Simulation summary

Rb5Ce2GdS8 in No. 12 | r2SCAN+rVV10 (remark: the magnetic order is undecided) | net magnetic moment 2.33 μB/formula unit
AgCrSeTe in No. 8 | LDA (remark: another spin order may be lower) | magnetic moment 3.00 μB/formula unit
MgIn8 in No. 71 | r2SCAN+rVV10 | magnetic moment 0.00 μB/formula unit
MnCo in No. 221 | optB86b-vdW | total magnetic moment 4.0 μB/formula unit
MgZnNi4O8 in C2/m | r2SCAN+U | net magnetic moment 0.00 μB/formula unit
NaMoOBr2F3 in No. 12 | rev-vdW-DF2 | total magnetic moment 0.00 μB per formula unit
RbReN3Cl5 in No. 139 | r2SCAN+rVV10 (remark: the magnetic order is undecided) | magnetic moment 0.00 μB/formula unit
Fe6CuGa in No. 225 | r2SCAN | net magnetic moment 15.72 μB per formula unit